Simulation summary

Crystal & Symmetry & System & Functional & Bulk elastic modulus [GPa] & expt. \\
\hline
TiNb2Mo & Fm-3m & - & r2SCAN & 173 & - \\
KGaBr4 & R3c & - & r2SCAN+rVV10 & 11 & - \\
Mg2Ni3As & R-3m & - & r2SCAN & 132 & - \\
AuIn$_8$Sn$_2$ & C2/m & - & r2SCAN & 43 & - \\
Sc$_2$MnFeAu$_8$ & I4/mmm & - & PBEsol & 147 & - \\
Mg3RhIn & Cmcm & - & r2SCAN & 70 & - \\
antifluorite magnesium germanide & - & - & PBE+D3 & 55 & bulk modulus = 54.6 GPa (Voigt average from measured stiffnesses) \\
CsTaWN4 & P63 & - & r2SCAN+rVV10 & 41 & - \\
YSc4InN6 & P3m1 & - & r2SCAN & 199 & - \\
C$_3$H$_8$N$_4$O$_2$ & P2$_1$/c & - & r2SCAN+rVV10 & 15 & - \\
CaScVO$_4$ & Pnma & - & r2SCAN & 170 & - \\
ZrPdAuIn & F$\bar{4}$3m & - & PET-OMat-S (machine-learned potential) & 125 & - \\
GdBiV$_5$O$_{14}$(PO$_4$) & P1 & - & r2SCAN & 29 & - \\
BaSrAg$_3$ & Cmcm & - & r2SCAN & 33 & - \\
Y$_5$MgAg$_6$ & Immm & - & r2SCAN & 68 & - \\
KVSe$_2$ & P6$_3$/mmc & constrained to the KNbSe$_2$ lattice & LDA & 48 & - \\
Ag$_3$MnF$_6$ & P2$_1$/c & - & r2SCAN+U & 58 & - \\
Hf$_2$WIn & P4/mmm & - & PBEsol & 140 & - \\
cadmium hafnate (CdHfO$_3$) & R$\bar{3}$ & - & r2SCAN & 160 & - \\
Ni$_2$MnSbO$_6$ & P1 & - & r2SCAN+U & 188 & - \\
Cu$_3$Se$_2$S$_2$ & I2$_1$3 & - & r2SCAN & 54 & - \\
CaAlSiO4(OH) & P212121 & - & r2SCAN & 146 & - \\
trirutile zinc antimonate & - & - & r2SCAN & 197 & - \\
Sr$_3$Rh$_4$Pb$_{13}$ & Pm$\bar{3}$n & - & r2SCAN & 62 & - \\
Mg(VO)$_2$(PO$_4$)$_2$ & P2$_1$/c & - & r2SCAN+U & 105 & - \\
Fe$_4$Co$_3$IrAl$_5$Si$_3$ & R3m & - & PBEsol & 227 & - \\
Ca$_2$MgRh$_2$Sn$_3$ & Cm & - & r2SCAN & 70 & - \\
Y2MgSn & P4/mmm & - & r2SCAN & 56 & - \\
K2Ti2O5 & C2/m & - & r2SCAN & 63 & - \\
SrSbF$_5$ & Pbcm & - & r2SCAN & 44 & - \\
Sc$_2$Al$_3$Ge & R$\bar{3}$m & - & HISS & 99 & - \\
ZrSnS$_2$Te$_2$ & P3m1 & - & rVV10 & 32 & - \\